- Cs2MnHfSe4 (Fddd): r2SCAN+rVV10 cell volume V 2279 Å³, number of atoms in the cell 64